Crystal; Space group; Functional; Result
monoclinic LuTiO3I; C2/m; r²SCAN+rVV10; "DOS effective mass m*_DOS (holes) 3.0 m₀; effective density of states in the valence band at 300 K 1.3e+20 per cm³; splitting of the top two valence bands 0.06 eV"
rhombohedral Y4N3; R-3m; phonons alone in r²SCAN, at 300 K; "electron mean free path λ at 300 K (r2SCAN, with any SOC correction) 10.7 nm; phonon contribution to the electrical resistivity at 300 K at the r2SCAN level, with any spin-orbit coupling (SOC) correction included 29.98 uOhm cm"